With r²SCAN+rVV10, we obtain for Li2C2N8·2H2O (space group P-1) an isochoric heat capacity (50 K) of 32 J/(mol K), an isochoric heat capacity (100 K) of 83 J/(mol K), an isochoric heat capacity (200 K) of 153 J/(mol K), an isochoric heat capacity (298 K) of 207 J/(mol K), an isochoric heat capacity (600 K) of 317 J/(mol K) and an isochoric heat capacity (1000 K) of 378 J/(mol K).
Calculations on Cr3 Sb2 V3 (space group R32) with PBEsol+DMFT yield an electronic heat capacity coefficient γ of 22.168 mJ/(mol K²).
Calculations on Mn3Ir (space group P63/mmc) (at 2 GPa) with PBEsol+DMFT yield an electronic heat capacity coefficient γ of 19.288 mJ/(mol K²).
With r2SCAN meta-GGA, we obtain for Al2 Ca1 Zn1 (space group Cmcm) an energy above hull of 40 meV/atom, a cohesive energy of 2.99 eV/atom, a states at Fermi level of 0.30 per eV per atom, an unenhanced Sommerfeld coefficient of 2.80 mJ/(mol K²) and a density of 3.26 g/cm³.
With r2SCAN meta-GGA, we obtain for Ge1 Nb14 W1 (space group Cmmm) an energy above hull of 40 meV/atom, a cohesive energy of 6.43 eV/atom, a states at Fermi level of 1.01 per eV per atom, an unenhanced Sommerfeld coefficient of 38.1 mJ/(mol K²), a density of 9.16 g/cm³ and a formation energy with spin-orbit coupling of -0.061 eV/atom.
Calculations on Ca2AlSi2 (space group Immm) with r2SCAN meta-GGA yield an energy above hull of 74 meV/atom, a cohesive energy of 3.86 eV/atom, a states at Fermi level of 0.36 per eV per atom, an unenhanced Sommerfeld coefficient of 4.20 mJ/(mol K²) and a density of 2.50 g/cm³.
Calculations on Ti4BBi2 (space group I4/mcm) with r2SCAN meta-GGA yield an energy above hull of 15 meV/atom, a cohesive energy of 4.64 eV/atom, a states at Fermi level of 0.61 per eV per atom, an unenhanced Sommerfeld coefficient of 10.01 mJ/(mol K²), a density of 7.94 g/cm³ and a formation energy with spin-orbit coupling of -0.402 eV/atom.
Calculations on a-In0.35Sn0.35Mg0.3O1.53 with r²SCAN+rVV10 (remark: a learned potential made the glass) yield a vibrational entropy at 300 K of 2.38 k_B per atom and a zero-point energy of 66.3 meV/atom.
With r2SCAN meta-GGA, we obtain for Ag1 Si2 Sr3 (space group Pnma) an energy above hull of 84 meV/atom, a cohesive energy of 3.31 eV/atom, a states at Fermi level of 0.69 per eV per atom, an unenhanced Sommerfeld coefficient of 9.72 mJ/(mol K²) and a density of 3.93 g/cm³.
Calculations on Ni1 Pu1 Rb1 Se3 (space group P21/m) with r²SCAN+rVV10 yield an energy above hull of 46 meV/atom, a cohesive energy of 4.21 eV/atom, a states at Fermi level of 0.64 per eV per atom, an unenhanced Sommerfeld coefficient of 9.12 mJ/(mol K²), a density of 6.02 g/cm³ and a formation energy with spin-orbit coupling of -1.289 eV/atom.
With r2SCAN meta-GGA, we obtain for Ni1 P1 Pd1 (space group P-62m) an energy above hull of 47 meV/atom, a cohesive energy of 4.51 eV/atom, a states at Fermi level of 0.62 per eV per atom, an unenhanced Sommerfeld coefficient of 4.41 mJ/(mol K²) and a density of 8.70 g/cm³.
Calculations on ScTaRuRh (space group F-43m) with r2SCAN meta-GGA yield an energy above hull of 103 meV/atom, a cohesive energy of 6.58 eV/atom, a states at Fermi level of 0.77 per eV per atom, an unenhanced Sommerfeld coefficient of 7.20 mJ/(mol K²), a density of 11.15 g/cm³ and a formation energy with spin-orbit coupling of -0.653 eV/atom.
Calculations on Mn2CoSn (space group Imm2) with r2SCAN meta-GGA yield an isochoric heat capacity (50 K) of 27.2 J/(mol K), an isochoric heat capacity (100 K) of 64.8 J/(mol K), an isochoric heat capacity (200 K) of 88.4 J/(mol K), an isochoric heat capacity (298 K) of 94.4 J/(mol K), an isochoric heat capacity (600 K) of 98.4 J/(mol K) and an isochoric heat capacity (1000 K) of 99.2 J/(mol K).
With r2SCAN meta-GGA, we obtain for Ca1 Pd6 Ti1 (space group P4/mmm) an energy above hull of 16 meV/atom, a cohesive energy of 4.52 eV/atom, a states at Fermi level of 0.61 per eV per atom, an unenhanced Sommerfeld coefficient of 11.44 mJ/(mol K²) and a density of 9.47 g/cm³.
Calculations on Cr1 Fe3 (space group Pm-3n) with r2SCAN meta-GGA yield an energy above hull of 100 meV/atom, a cohesive energy of 4.27 eV/atom, a states at Fermi level of 0.52 per eV per atom, an unenhanced Sommerfeld coefficient of 4.92 mJ/(mol K²) and a density of 7.49 g/cm³.
With r2SCAN meta-GGA, we obtain for Hf1 Pd1 Sb1 (space group Pnma) an energy above hull of 117 meV/atom, a cohesive energy of 4.96 eV/atom, a states at Fermi level of 0.33 per eV per atom, an unenhanced Sommerfeld coefficient of 2.31 mJ/(mol K²), a density of 11.64 g/cm³ and a formation energy with spin-orbit coupling of -0.617 eV/atom.
Calculations on amorphous Fe43Co32B25 with r2SCAN meta-GGA (remark: a learned potential made the glass) yield a vibrational entropy at 300 K of 2.86 k_B per atom and a zero-point energy of 51.5 meV/atom.
Calculations on CaAgZnGe2 (space group I-4m2) with r2SCAN meta-GGA yield an energy above hull of 7 meV/atom, a cohesive energy of 3.20 eV/atom, a states at Fermi level of 0.19 per eV per atom, an unenhanced Sommerfeld coefficient of 2.25 mJ/(mol K²) and a density of 6.03 g/cm³.
Calculations on Al4 La1 Pd2 Si1 (space group P4/nmm) with r2SCAN meta-GGA yield an energy above hull of 0.0 meV/atom, a cohesive energy of 4.69 eV/atom, a states at Fermi level of 0.38 per eV per atom, an unenhanced Sommerfeld coefficient of 7.20 mJ/(mol K²) and a density of 5.47 g/cm³.
Calculations on Cr1 Nb1 Se4 (space group P2/m) with r²SCAN+rVV10 yield an energy above hull of 34 meV/atom, a cohesive energy of 4.39 eV/atom, a states at Fermi level of 0.14 per eV per atom, an unenhanced Sommerfeld coefficient of 1.92 mJ/(mol K²) and a density of 5.71 g/cm³.
With r2SCAN meta-GGA, we obtain for Ba1 In1 (space group Cmcm) an energy above hull of 0.0 meV/atom, a cohesive energy of 2.80 eV/atom, a states at Fermi level of 0.27 per eV per atom, an unenhanced Sommerfeld coefficient of 1.30 mJ/(mol K²) and a density of 5.74 g/cm³.
Calculations on Sc2InS4 (space group Fd-3m) with r2SCAN meta-GGA yield an isochoric heat capacity (50 K) of 37.1 J/(mol K), an isochoric heat capacity (100 K) of 93.1 J/(mol K), an isochoric heat capacity (200 K) of 144.2 J/(mol K), an isochoric heat capacity (298 K) of 159.6 J/(mol K), an isochoric heat capacity (600 K) of 170.8 J/(mol K) and an isochoric heat capacity (1000 K) of 172.9 J/(mol K).
With a learned potential, quasi-harmonic to first order, at constant pressure, without any electrons' part, on a structure that the potential relaxed and DFT didn't, we obtain for Be8 Mg2 S3 Se7 (space group P-4m2) a heat capacity at constant pressure at 300 K by a learned potential of 400 J/(mol K).
Calculations on AuSb2H4F16 (space group P-1) with r²SCAN+rVV10 yield a vibrational entropy (50 K) of 76 J/(mol K), a vibrational entropy (100 K) of 191 J/(mol K), a vibrational entropy (200 K) of 386 J/(mol K), a vibrational entropy (298 K) of 538 J/(mol K), a vibrational entropy (600 K) of 860 J/(mol K) and a vibrational entropy (1000 K) of 1122 J/(mol K).
With PBEsol+DMFT, we obtain for Sc4CoZnAlGa (space group R3m) (1 + 1 superlattice) an electronic heat capacity coefficient γ of 15.328 mJ/(mol K²).
With PET-OMAD-S (machine-learned potential), we obtain for Mg1 Ru2 Ta1 (space group Fm-3m) a lowest optical phonon at the zone centre (negative if imaginary) of 152.3 cm⁻¹, a mean linear thermal expansion coefficient at 300 K of 7.909 10⁻⁶/K, a mean Grüneisen parameter at 300 K of 1.841, a heat capacity at constant pressure at 300 K of 93.04 J/(mol K) and an entropy at 298.15 K of 118.80 J/(mol K).
With r2SCAN meta-GGA, we obtain for Au3 Ge2 Sb2 (space group P-1) an energy above hull of 123 meV/atom, a cohesive energy of 3.22 eV/atom, a states at Fermi level of 0.39 per eV per atom, an unenhanced Sommerfeld coefficient of 6.37 mJ/(mol K²), a density of 10.72 g/cm³ and a formation energy with spin-orbit coupling of 0.076 eV/atom.
With PBEsol+DMFT at 600 K with a fixed double counting, we obtain for Ga1 Sn2 V9 (space group P-3c1) (double counting: fixed, bands: pbesol, kelvin: 600) a magnetic ions' share of the states at the poorer edge of the gap by DMFT, taken as 0 if there is no gap or a wide band sets it of 0.00 % and an electronic heat capacity coefficient by DMFT of 79 mJ/(mol K²).
Calculations on Ag1 O3 Sr2 (space group Immm) with r2SCAN meta-GGA yield an energy above hull of 0.0 meV/atom, a cohesive energy of 4.61 eV/atom, a states at Fermi level of 0.10 per eV per atom, an unenhanced Sommerfeld coefficient of 1.44 mJ/(mol K²) and a density of 5.85 g/cm³.
With r2SCAN meta-GGA, we obtain for Au2 Co2 La5 (space group P-1) an energy above hull of 93 meV/atom, a cohesive energy of 4.34 eV/atom, a states at Fermi level of 0.76 per eV per atom, an unenhanced Sommerfeld coefficient of 16.11 mJ/(mol K²), a density of 8.40 g/cm³ and a formation energy with spin-orbit coupling of -0.361 eV/atom.
Calculations on L12 TiPd3 with PBEsol+DMFT yield an electronic heat capacity coefficient γ of 3.912 mJ/(mol K²).
With r2SCAN meta-GGA, we obtain for Mn5 Nb4 Zr1 (space group P4/mmm) an energy above hull of 108 meV/atom, a cohesive energy of 4.72 eV/atom, a states at Fermi level of 0.51 per eV per atom, an unenhanced Sommerfeld coefficient of 12.1 mJ/(mol K²) and a density of 7.94 g/cm³.